Computed values

PBE+U gives CoNaF4 (#60) a unit cell volume (24 atoms) of 311.8 Å³ and a volume per atom of 12.99 Å³.
SevenNet-l3i5 (machine-learned potential) gives MgZnSiO4 (Imma) a unit cell volume (28 atoms) of 277.0 Å³.
r2SCAN gives Ga2SSe2 (#8) a unit cell volume of 241.1 Å³ and a number of atoms in the cell of 10.
r2SCAN predicts that Mo5Ta3 (#229) has a unit cell volume of 262.1 Å³ and a number of atoms in the cell of 16.